Calculated properties

According to r2SCAN, ZnGa3Al2 (P-1) has a wavelength (dip in reflectance) of 640 nm and a reflectance (dip in reflectance) of 82 %.

At the r2SCAN level, Ag₈Sc (I4/mmm, no. 139) shows a wavelength (dip in reflectance) of 550 nm and a reflectance (dip in reflectance) of 48 %.

At the r2SCAN level, Cr₂W (Fd3̄m, no. 227) shows a wavelength (dip in reflectance) of 740 nm and a reflectance (dip in reflectance) of 58 %.

According to r2SCAN, Ru₂ZrBa₃O₉ (P6₃/mmc, no. 194) has a wavelength (dip in reflectance) of 500 nm and a reflectance (dip in reflectance) of 14 %.

According to r2SCAN, Rh₄Sc₃Ca (R3̄m, no. 166) has a wavelength (dip in reflectance) of 420 nm and a reflectance (dip in reflectance) of 27 %.

According to r2SCAN, Ga₃AgY (I4̄m2, no. 119) has a wavelength (dip in reflectance) of 570 nm and a reflectance (dip in reflectance) of 52 %.

At the r2SCAN level, Rh₄La₃Ge₄ (Immm, no. 71) shows a wavelength (dip in reflectance) of 570 nm and a reflectance (dip in reflectance) of 42 %.

According to r2SCAN, Sr2NiIrGa4 (Amm2) has a wavelength (dip in reflectance) of 420 nm and a reflectance (dip in reflectance) of 36 %.

According to r2SCAN, Ga₂Zr₂Mg (P4/mbm, no. 127) has a wavelength (dip in reflectance) of 460 nm and a reflectance (dip in reflectance) of 46 %.

At the r2SCAN level, Ag₇Sc (Fm3̄m, no. 225) shows a wavelength (dip in reflectance) of 600 nm and a reflectance (dip in reflectance) of 64 %.

According to r2SCAN, RhMn₄V₅ (P4/mmm, no. 123) has a wavelength (dip in reflectance) of 460 nm and a reflectance (dip in reflectance) of 48 %.

At the r2SCAN level, ZnZr₃C₂ (P6₃/mmc, no. 194) shows a wavelength (dip in reflectance) of 590 nm and a reflectance (dip in reflectance) of 31 %.

According to r2SCAN, Al₃InPt₄Sr₂ (P4̄m2, no. 115) has a wavelength (dip in reflectance) of 400 nm and a reflectance (dip in reflectance) of 37 %.

According to r2SCAN, Cd₃AuMg₂Sc₂ (P4̄m2, no. 115) has a wavelength (dip in reflectance) of 510 nm and a reflectance (dip in reflectance) of 38 %.

According to r2SCAN, Zn₂AuSc₂ (I4mm, no. 107) has a wavelength (dip in reflectance) of 440 nm and a reflectance (dip in reflectance) of 53 %.

At the r2SCAN level, Tb5S7 (C2/m) shows a wavelength (dip in reflectance) of 630 nm and a reflectance (dip in reflectance) of 14 %.

According to r²SCAN+rVV10, PtPdBa₄Cl₂ (P2/m, no. 10) has a wavelength (dip in reflectance) of 510 nm and a reflectance (dip in reflectance) of 19 %.

According to r2SCAN, GaRuZr (P6̄2m, no. 189) has a wavelength (dip in reflectance) of 440 nm and a reflectance (dip in reflectance) of 49 %.

According to r2SCAN, LiY4Ru3 (P4/mmm) has a wavelength (dip in reflectance) of 400 nm and a reflectance (dip in reflectance) of 38 %.

According to r2SCAN, Ta2Ni9Ge (P4/mmm) has a wavelength (dip in reflectance) of 630 nm and a reflectance (dip in reflectance) of 57 %.

According to r2SCAN, Zn₁₆Y₂Si (R3m, no. 160) has a wavelength (dip in reflectance) of 720 nm and a reflectance (dip in reflectance) of 58 %.

According to r²SCAN+U, Sr2MnFeO6 (Fm-3m) has a wavelength (dip in reflectance) of 710 nm and a reflectance (dip in reflectance) of 7 %.

According to r2SCAN, Hf₃Sc (Imm2, no. 44) has a wavelength (dip in reflectance) of 690 nm and a reflectance (dip in reflectance) of 48 %.

At the r2SCAN level, GaNiCoTa (F4̄3m, no. 216) shows a wavelength (dip in reflectance) of 570 nm and a reflectance (dip in reflectance) of 42 %.